Calculated properties

Compound & Symmetry & Functional & Bulk modulus [GPa] & measured \\
\hline
ScHf2Co2 & P4/mbm & r²SCAN & 119 & - \\
BaTiN2 & I-42d & SevenNet-0+D3(BJ) (machine-learned potential) & 92 & - \\
Sc4HfN5 & Immm & r²SCAN & 226 & - \\
KNbO$_3$ & Pm$\bar{3}$m, cubic & revPBE & 166 & KNbO3 (orthorhombic, Amm2): bulk modulus 143 GPa (300 K, isothermal, Murnaghan fit up to 12 GPa, X-ray diffraction under pressure) \\